Computed values

Crystal	Method	Volume [Å³/atom]
cubic perovskite strontium lithium hydride	DFT-PBEsol	10.6